r2SCAN+rVV10 predicts that KCe$_2$Se$_3$ (P6$_3$/mmc) has a nearest-neighbour Ce–Se distance of 2.97 Å and a nearest-neighbour K–Se distance of 3.30 Å.
r2SCAN+rVV10 predicts that rhombohedral Ge$_4$Sb$_2$Te$_7$ has an elastic stiffness constant C$_{11}$ of 95.3 GPa, an elastic stiffness constant C$_{12}$ of 18.2 GPa, an elastic stiffness constant C$_{13}$ of 22.9 GPa, an elastic stiffness constant C$_{33}$ of 52.2 GPa, an elastic stiffness constant C$_{44}$ of 30.4 GPa and an elastic stiffness constant C$_{14}$ of 13.2 GPa.
r²SCAN predicts that La$_2$FeGe$_4$ (Amm2) has a theoretical E$_g$ of 0.00 eV.
r2SCAN+rVV10 predicts that Sr$_{11}$P$_{10}$ (Immm) has an energy offset between the first and second valence bands of 0.36 eV.
r²SCAN predicts that ordered MgGe$_{0.5}$Si$_{0.5}$N$_2$ (Pmn2$_1$) (T/K = 300) has a κ$_L$ of 63 W/m-K, a κ$_L$ (isotopically pure) of 69 W/m-K, a lattice thermal conductivity at a crystallite size of 100 nm of 21 W/m-K, a thermal diffusivity α (lattice only) of 26 mm²/s, a volumetric heat capacity at constant volume of 2.40 MJ/(m³ K) and a heat-capacity-weighted anharmonic phonon linewidth as a percentage of frequency of 0.41.
r²SCAN gives Ag$_2$Se (Cmcm) an energy above the convex hull of 18 meV per atom, a cohesive energy E$_c$ of 2.87 eV/atom and a ρ$_{calc}$ of 7.12 g cm⁻³. As measured, Ag2Se (P212121) has a cohesive energy of 2.91 eV per atom (heats of formation) and a density of 8 g/cm³.
HSE gives SnNbO$_4$ (C2/c) a theoretical lowest direct bandgap of 2.71 eV and a bandgap calculated with spin–orbit coupling (SOC) of 2.41 eV.
r²SCAN gives LaBi3O4I4 (Amm2) a non-SOC r2SCAN band gap of 2.07 eV.
r²SCAN gives the (101) surface of Ca3GeS2 (Cmcm) a vacuum work function of 2.72 eV.
GGA-PBEsol predicts that LaBi$_2$O$_4$Br (P4/mmm) (+0.8% uniaxial deformation along [100]) has a min. optical phonon freq. at Γ (imag. as negative) of 51.95 1/cm, a relative permittivity ε$_r$ (electronic contribution, averaged over directions) of 6.213 and a direction-averaged n(0) of 2.493.
GGA-PBEsol gives InGa6P7 (R3m) a stiffness matrix element C13 of 40.06 GPa, a stiffness matrix element C33 of 168.2 GPa, a stiffness matrix element C44 of 42.75 GPa, a Hill-averaged Poisson ratio of 0.251, a Vickers hardness predicted by an empirical model of 7.332 GPa and a longitudinal sound velocity v$_l$ (polycrystalline) of 5.846 km s⁻¹.
r2SCAN+rVV10 gives Zr2AsTe2 (R-3m) a nearest-neighbour Zr–As distance of 2.72 Å and a nearest-neighbour Zr–Te distance of 2.90 Å.
r2SCAN + SOC predicts that TeSe2 (P21) (remark: The undoped crystal's own electrons and holes change the coefficient by 10 μV/K or more up to 10¹⁸ per cm³ at 900 K, and the second set's often at heavier doping and lower temperature too. Those values hang on the gap, and on giving electrons and holes the same relaxation time. r2SCAN usually makes a gap too narrow. HSE06 gives these bands a gap of 1.25 eV) has a Seebeck coefficient S (undoped, DOS scattering, 600 K) of 341 uV/K and a Seebeck coefficient S (undoped, DOS scattering, 900 K) of 278 uV/K.
r2SCAN + SOC gives hole carriers in MoS$_2$ (P6$_3$/mmc) a thermopower at 600 K for a doping level of 1e+18 cm⁻³ of 574 uV/K, a thermopower at 600 K for a doping level of 1e+19 cm⁻³ of 377 uV/K, a thermopower at 600 K for a doping level of 1e+20 cm⁻³ of 186 uV/K and a thermopower at 600 K for a doping level of 1e+21 cm⁻³ of 80 uV/K.
r2SCAN+rVV10 predicts that Rb$_3$PmTb$_2$Te$_6$ (C2/m) has an atomic volume of 37.4 A^3/atom.
r²SCAN predicts that LuSc$_2$S$_4$ (C2/m) has an electronic density of states near the Fermi level (within about 0.4 eV) of 0.309 states/eV per atom, a highest zone-center phonon frequency of the computed cell of 352.1 1/cm and an energy relative to the composition-weighted average of Sc$_3$S$_4$ and Lu$_3$S$_4$ in their C2/m forms of -1.860 meV per atom.
HSE predicts that Ac2MnScO6 (P4/mmm) has a theoretical spin-resolved band gap (one channel) of 4.96 eV.
r²SCAN predicts that HfZrTiPd$_4$As$_4$ (Pm) (T/K = 300) has a percentage ratio of third-order to harmonic forces under classical thermal sampling of 19, a percentage share of four-phonon interactions in the scattering of heat-conducting phonons of 5 and an off-diagonal contribution to lattice thermal conductivity in percent of 4.
r²SCAN gives MgZn$_2$O$_3$ (Immm) a ρ$_{calc}$ of 5.865 g cm⁻³, an average distance from each atom to its closest neighbor of 2.113 Å, an a-axis length of 3.007 Å, a lattice parameter b of 4.246 Å, a lattice parameter c of 9.004 Å and a mean distance d$_{avg}$ of the 4 nearest atoms from the Zn site of 2.127 Å.
r2SCAN+U predicts that Rb$_3$Cd$_2$MnF$_9$ (P$\bar{3}$m1) has a nearest-neighbour Mn–F distance of 2.11 Å, a nearest-neighbour Cd–F distance of 2.21 Å and a nearest-neighbour Rb–F distance of 3.07 Å.
HSE predicts that interstitial H in amorphous Ta2O5 (remark: this method failed its lab check; a learned potential made the glass; the carrier often lies away from the defect) has a σ[ε(+1/0)] over sites, level referenced to the VBM of 0.20 eV and a σ[ε(0/-1)] over sites, level referenced to the VBM of 0.58 eV.
HSE06 + SOC predicts that hole carriers in Al$_2$GeO (I$\bar{4}$2d) has a max. power factor/τ (T = 300 K) of 5.6 ×10¹⁰ W/(m K² s), a max. power factor/τ (T = 600 K) of 19 ×10¹⁰ W/(m K² s) and a max. power factor/τ (T = 900 K) of 36 ×10¹⁰ W/(m K² s).
r²SCAN gives La2CuAu (Pmn21) an EFG V$_{zz}$ (Cu) of -4.28 ×10²¹ V/m², a η$_Q$(Cu) of 0.39, a magnitude of the Cu quadrupole coupling constant of 22.8 MHz and a max. NQR freq. (Cu) of 11.7 MHz.
r2SCAN+rVV10 predicts that a film of CuZn(110) on TaN-terminated Ta$_2$N(11$\bar{2}$1) has an ideal work of separation (W$_{sep}$) of 3.07 J/m^2, a work of adhesion (capped at twice the metal surface energy) of 3.07 J/m^2, a contact angle of 25.5 degrees and an interlayer distance at the interface of 2.14 Å.